DFT results

trigonal CsK$_{2}$Cl$_{3}$ (P-3m1, trigonal) (fixed CsK$_{2}$Br$_{3}$ cell) was studied in DD-RSH-CAM, where its calculated band gap equals 8.45 eV.
a (331)-oriented luzonite-type In$_{0.25}$Ga$_{0.75}$As surface was studied in r²SCAN+rVV10 (remark: may be polar), where its surface energy equals 0.95 J/m^2.
Within hybrid DFT (HSE06), a Se vacancy in orthorhombic CuScHfSe$_{4}$ (Imma, orthorhombic) (site multiplicity 8, Wyckoff letter i, coordinates 0.24, 0.25, 0.01) (remark: further charges may be stable) is found to have an E(2+/+) - E$_{VBM}$ of 0.57 eV, an E$_{CBM}$ - E(2+/+) of 0.02 eV, an E(+/0) - E$_{VBM}$ of 0.59 eV and an E$_{CBM}$ - E(+/0) of 0.00 eV.
Li3As (P63/mmc) was studied in DFT (r2SCAN), where its percent expansion of the a axis for 1% volume expansion equals 0.32 and its percent c-axis strain at 1% volumetric strain equals 0.36.
orthorhombic Sc$_{2}$Ag (Cmcm, orthorhombic) was studied in DFT (r2SCAN), where its unscreened Drude plasma energy equals 3.27 eV, its lowest bare plasma energy over all polarisations equals 2.78 eV, its lowest bulk plasmon energy equals 11.67 eV, its −ε$_{1}$/ε$_{2}$ at 633 nm equals 0.17, its solar absorptance α$_{s}$ (opaque) equals 43 % and its VLT (10 nm film) equals 35 %.
Within DFT (r2SCAN), La2Zn5Sn (Cmcm) is found to have an average QTAIM charge of La of 1.44 e, an average QTAIM charge of Zn of -0.35 e and an average QTAIM charge of Sn of -1.11 e.
monoclinic NdCrOS$_{2}$ (C2/m, monoclinic) was studied in DFT (r2SCAN), where its elastic constant C$_{11}$ equals 186 GPa, its elastic constant C$_{12}$ equals 74.2 GPa, its elastic constant C$_{13}$ equals 69.8 GPa, its elastic constant C$_{22}$ equals 203 GPa, its elastic constant C$_{23}$ equals 75.5 GPa and its elastic constant C$_{33}$ equals 217 GPa.
trigonal AgIrS$_{2}$ (P-3m1, trigonal) was studied in r²SCAN+D3(BJ)-ATM, where its calculated band gap equals 0.68 eV.